Computed values

| Compound | Space group | Method | Remark | Result |
|---|---|---|---|---|
| tetragonal AgPbAs | P4_2/mmc | PET-OMAD-S (machine-learned potential) | - | unit cell volume (Z = 2) 165.1 Å³ |
| tetragonal TaMoC | P4/nmm | DFT-r2SCAN | - | unit cell volume (Z = 2) 77.10 Å³ |
| hexagonal close-packed Rh | - | DFT-PBEsol | - | unit cell volume 27.08 Å³; number of atoms in the cell 2 |
| WMo3S8 | P-6m2 | GFN1-xTB (tight binding) | doubtful: it relaxed to a cell whose proportions differ from the given one's by over 8% | unit cell volume 210.7 Å³; number of formula units Z 1 |
| hexagonal VMn2 | P6_3/mmc | SevenNet-l3i5 (machine-learned potential) | - | unit cell volume (Z = 4) 139.3 Å³ |
| tetragonal Ga4AlP5 | I-4m2 | DFT-PBE | - | unit cell volume 417.5 Å³; number of formula units Z 2 |
| tetragonal FeNi2Ir | P4/mmm | DFT-r2SCAN | - | unit cell volume (Z = 1) 47.96 Å³ |
| rhombohedral Cs4Sr(SH)3(SeH)3 | R3c | DFT-HSE06 | - | unit cell volume (hexagonal axes) 3068 Å³; number of formula units Z 6 |
| monoclinic Mg2CdBr6 | C2/m | HSE06+D3 | - | unit cell volume 511.0 Å³; number of atoms in the cell 18 |
| tetragonal YPt2Ag | I4/mmm | PET-OMAD-S (machine-learned potential) | - | unit cell volume 140.7 Å³; number of formula units Z 2 |
| NaCuIn2O4 | P-3m1 | DFT-r2SCAN | - | unit cell volume (8 atoms) 103.9 Å³ |
| triclinic CsRbSnTe3 | P-1 | r2SCAN+rVV10 | - | unit cell volume 537.0 Å³; number of formula units Z 2 |